{"formula": "Ti2Ag", "sg": "Cmcm", "xc": "DFT-PBEsol", "unit cell volume (12 atoms) [Å³]": 196.6}
{"formula": "InLa₄Pt₂", "sg": "Pbam", "xc": "DFT-r2SCAN", "unit cell volume [Å³]": 407.5, "number of atoms in the cell": 14}
{"formula": "SnGeTe2", "sg": "R3m", "xc": "DFT-PBEsol", "unit cell volume (hexagonal axes) [Å³]": 687.3, "number of formula units Z": 6}
{"formula": "Cd2SSe", "sg": "I212121", "xc": "DFT (LDA)", "unit cell volume (32 atoms) [Å³]": 829.0, "volume per atom [Å³]": 25.91}
{"formula": "TaTiCN", "sg": "P4/mmm", "xc": "PET-MAD-S 1.6 (machine-learned potential)", "unit cell volume (Z = 1) [Å³]": 41.56}
{"formula": "AcAlCaS₄", "sg": "P2₁/m", "xc": "DFT-r2SCAN", "unit cell volume (14 atoms) [Å³]": 341.0, "volume per atom [Å³]": 24.36}
{"formula": "O₂Si", "sg": "I-4", "xc": "non-SCC DFTB (tight binding)", "remark": "doubtful", "unit cell volume (24 atoms) [Å³]": 357.2}
{"formula": "Cl₂PtTe", "sg": "P-1", "xc": "r²SCAN+rVV10", "unit cell volume (Z = 2) [Å³]": 195.9}
{"formula": "Cu₃Ti", "sg": "P4/nmm", "xc": "DFT-r2SCAN", "unit cell volume [Å³]": 103.0, "number of atoms in the cell": 8}
{"formula": "CdHg₅S₅Se", "sg": "P3m1", "xc": "DFT-HSE06", "unit cell volume [Å³]": 318.5, "number of formula units Z": 1}
{"formula": "Pd₇Sn", "sg": "Fm-3m", "xc": "DFT-r2SCAN", "unit cell volume [Å³]": 496.6, "number of formula units Z": 4}
{"formula": "CdMgO₄Zn₂", "sg": "Pm", "xc": "DFT-PBEsol", "unit cell volume [Å³]": 103.0, "number of atoms in the cell": 8, "volume per atom [Å³]": 12.87}
{"formula": "LiCd2AlSe4", "sg": "I-42m", "xc": "DFT-HSE06", "unit cell volume (16 atoms) [Å³]": 416.7}
{"formula": "F₄MgSr", "sg": "P2₁", "xc": "B3LYP", "unit cell volume [Å³]": 985.7, "number of atoms in the cell": 72}
{"formula": "Co₃MoSi₂", "sg": "P4/mmm", "xc": "DFT-PBEsol", "unit cell volume (Z = 1) [Å³]": 66.33}
{"formula": "SrBe2P2", "sg": "I4/mmm", "xc": "DFT-r2SCAN", "unit cell volume (Z = 2) [Å³]": 168.8, "volume per atom [Å³]": 16.88}